Simulation summary

ensemble Monte Carlo (on r²SCAN's valleys corrected by HSE06) run on Ag2MgSnS4 [I-42m], bands: hse06, direction: fastest, kelvin: 300, field: 100, length: 50 finished: maximum electron drift velocity = 1.63 10⁷ cm/s, field strength at which the electron drift velocity rises to 90% of its maximum = 46 kV/cm, field E_p at the maximum of the electron velocity-field characteristic = 68 kV/cm, drop in electron drift velocity from its peak to its value at twice the peak field = 23 %, electron drift velocity v_d at E = 100 kV/cm = 1.47 10⁷ cm/s, average electron energy at 100 kV/cm = 0.409 eV
r2SCAN run on Ba2MgZn [Fm-3m] finished: mean atomic volume = 38 Å³ per atom
r2SCAN run on Ca2RuAgN [P4/mmm] finished: real permittivity ε′ at 633 nm = -4.8, dielectric loss factor ε″ at 633 nm wavelength = 10
HSE06 + SOC run on PtSnSe4 [P2/m], holes in the valence band finished: thermopower at 600 K for a doping level of 1e+18 cm⁻³ = 524 uV/K, thermopower at 600 K for a doping level of 1e+19 cm⁻³ = 329 uV/K, thermopower at 600 K for a doping level of 1e+20 cm⁻³ = 152 uV/K, thermopower at 600 K for a doping level of 1e+21 cm⁻³ = 44 uV/K
r2SCAN run on SrInAlO4 [Pnma] finished: E_f = -2.7 eV atom⁻¹
r2SCAN run on Mg2Ag3Zn2 [C2/m] finished: spectral extent of optical hyperbolicity = 0.00 eV, interband ε_2 averaged over 800–2500 nm = 33
r²SCAN+D3(BJ) run on C6H8P2 [P2_1/c] (remark: doubtful: the cell isn't fully relaxed) finished: E_f = 0.0 eV atom⁻¹
r²SCAN shifted to the HSE06 gap + SOC run on Ba2Pb [Pnma] finished: refractive index for 589 nm light polarised parallel to the a-axis = 3.06, refractive index n along [010] at λ = 589 nm = 3.34, refractive index along the c axis at 589 nm = 3.24
r2SCAN run on monoclinic Sr2CaWO6 finished: E_f = -3.1 eV atom⁻¹
HSE06 + SOC run on Ba2HfZrS6 [Fm-3m], holes in the valence band finished: thermopower at 900 K for a doping level of 1e+18 cm⁻³ = 732 uV/K, thermopower at 900 K for a doping level of 1e+19 cm⁻³ = 559 uV/K, thermopower at 900 K for a doping level of 1e+20 cm⁻³ = 362 uV/K, thermopower at 900 K for a doping level of 1e+21 cm⁻³ = 170 uV/K
r²SCAN+rVV10 run on Mg2Pt4Pd2B (101) surface [I4/mmm], 9.3 Å film (remark: doubtful) finished: D(E) averaged from about 0.2 eV below to about 0.2 eV above E_F = 0.522 states/eV per atom
PBEsol run on BaSrLaTaO6 [Cm], +3% uniaxial strain along [001], other dimensions held finished: E_strained − E_unstrained = 9.376 meV per atom, uniaxial tensile stress (negative in compression) = 6.604 GPa
r2SCAN run on HfIr4Zn2Ga [P4/mmm] finished: absorptive part of the interband relative permittivity at 0.5 eV = 23, absorptive part of the interband relative permittivity at 0.75 eV = 19, absorptive part of the interband relative permittivity at 1 eV = 16, absorptive part of the interband relative permittivity at 1.25 eV = 16, absorptive part of the interband relative permittivity at 1.5 eV = 18, absorptive part of the interband relative permittivity at 2 eV = 15
r2SCAN run on Yb2AmNbO6 [Pc] finished: ħω_p = 0.18 eV, Fermi-surface rms average of v_F = 0.16 ×10⁵ m/s, product of resistivity and mean free path = 279 ×10⁻¹⁶ Ω m², minimum unscreened plasma frequency = 0.14 eV, largest principal value of ω_p = 0.23 eV, ρλ product along the best axis = 177 ×10⁻¹⁶ Ω m²
r2SCAN run on KIO3 [R3c] finished: position of the strongest Raman peak = 717 1/cm, percentage share of the strongest Raman line in the spectrum's area = 38, scattering efficiency of the strongest Raman line = 1100 ×10⁻⁹ per cm per sr, total Raman scattering efficiency S = 2900 ×10⁻⁹ per cm per sr, ⟨ε_∞⟩ = 3.29
HSE06 run on tetragonal AlGaAs2(100) [zincblende (110)] with a cubic gallium phosphide (110) overlayer (remark: not checked against measurements) finished: band offset VBM(film) − VBM(substrate) = -0.31 eV, band offset CBM(film) − CBM(substrate) = 0.14 eV
r²SCAN+rVV10 run on CdIn2SnAs4 [I-42m] finished: rms vibrational amplitude of cadmium along a single axis at T = 0 K = 0.046 Å, rms vibrational amplitude of indium along a single axis at T = 0 K = 0.042 Å, rms vibrational amplitude of tin along a single axis at T = 0 K = 0.039 Å, rms vibrational amplitude of arsenic along a single axis at T = 0 K = 0.043 Å
PBEsol run on PuIn3 [Pm-3m], neutral indium on the plutonium site (In(Pu)), 32-atom cell finished: D(E) averaged from about 0.4 eV below to about 0.4 eV above E_F = 1.512 states/eV per atom, spin polarization ratio near the Fermi energy = 3.45 %, total spin magnetic moment of the cell = 4.908 Bohr magnetons, maximum local spin moment = 5.262 Bohr magnetons
r2SCAN run on Cu2CoSnS4 [I-42m] finished: bulk modulus K = 78 GPa
r²SCAN + SOC run on Mg4CdS5 [I-4m2], conduction-band electrons finished: thermopower at 900 K for a doping level of 1e+18 cm⁻³ = -478 uV/K, thermopower at 900 K for a doping level of 1e+19 cm⁻³ = -284 uV/K, thermopower at 900 K for a doping level of 1e+20 cm⁻³ = -112 uV/K
r2SCAN run on LaPtIn3 [I4mm], +2% biaxial strain in the (001) plane finished: D(E) averaged from about 0.2 eV below to about 0.2 eV above E_F = 0.459 states/eV per atom, E_strained − E_unstrained = -0.177 meV per atom, ⟨σ_∥⟩ (tension positive) = 0.172 GPa
r²SCAN+rVV10 run on platinum(001)/silicon carbide (110) (zinc blende type) (remark: this method failed its lab check) finished: separation work = 4.00 J/m2, work of adhesion (lesser of the work of separation and twice the metal surface energy) = 4.00 J/m2, equilibrium wetting angle θ_eq = 53 deg
r2SCAN run on Ca2Au8Sn [P-1], neutral Ca interstitial, 33-atom cell, from the pure elements (remark: doubtful: it includes the strain energy of another functional's geometry) finished: defect formation enthalpy ΔH_f = -0.2 eV
phonons alone in PBEsol, at 300 K run on Sc2ZrTe4 [C2/m] finished: electron mean free path at 300 K = 8.5 nm
r2SCAN run on Ca4CrN4 [P-1] finished: bulk modulus K = 98 GPa
r2SCAN run on Cu2InAl3 [P-4m2] finished: Cu 3d PDOS at E_F (states/eV/Cu atom) = 0.049, In 5s PDOS at E_F (states/eV/In atom) = 0.031, In 5p PDOS at E_F (states/eV/In atom) = 0.30, Al 3p PDOS at E_F (states/eV/Al atom) = 0.29
r2SCAN run on La2MgPd4As3 [P-4m2] finished: absorptive part of the interband relative permittivity at 3 eV = 12, absorptive part of the interband relative permittivity at 5 eV = 7.6
r2SCAN run on Mg7Au [Fm-3m] finished: real permittivity ε′ at 633 nm = -29, dielectric loss factor ε″ at 633 nm wavelength = 12
r2SCAN run on Sn3Se4 [R-3m] finished: shear modulus = 11 GPa, E = 30 GPa
r2SCAN run on Co2Ni9Ir [P4/mmm] finished: DOS at E_F = 1.13 per eV per atom
r²SCAN+rVV10 run on NaSnGeCl5 [C2/c] finished: mean atomic volume = 28 Å³ per atom
r2SCAN run on Lu2Ni2In [P4/mbm] finished: shortest Ni–Ni bond length = 2.46 Å, minimum Lu–Ni interatomic distance = 2.75 Å, minimum Ni–In interatomic distance = 2.89 Å